With HSE06 hybrid DFT, we obtain for SrCuIn₂Ge (I4mm, No. 107) a bulk modulus K of 55 GPa.

Calculations on Ba₃OsN₃ (P6₃/m, No. 176) with HSE06 hybrid DFT yield a theoretical band gap of 0.5 eV.

Calculations on Cu₂InTe₃ (Imm2, No. 44) with r²SCAN+rVV10 yield an average QTAIM charge of Cu of 0.22 e, an average QTAIM charge of In of 0.77 e and an average QTAIM charge of Te of -0.40 e.

Calculations on AgZn7Al4 (P-3m1) with r2SCAN meta-GGA yield an absorption cross section per unit volume of a small sphere in water from 400 to 700 nm of 5.4 μm²/μm³ and an absorption cross section per unit volume of a small sphere in water from 700 to 1350 nm of 1.0 μm²/μm³.

Calculations on Sr₂MnAs₂ (Ibam, No. 72) with r²SCAN+rVV10 yield a maximum spin moment within an atomic sphere of 3.97 μB.

With r²SCAN+rVV10, we obtain for C₁₈H₁₀CuN₄O₄ (P1̄, No. 2) an E_above_hull of 247 meV/atom, a cohesive energy E_c of 5.48 eV/atom and a D_calc of 1.87 g/cm³.

With PBEsol+D3(BJ), we obtain for CuClI(100) surface (P1̄, No. 2) (film thickness 16.2 Å) a DOS within ~0.2 eV of E_F of 0.933 states/eV per atom.

Calculations on Zr3Au4Zn4 (Immm) with r2SCAN meta-GGA yield a formation energy from the elements of -0.5 eV/atom.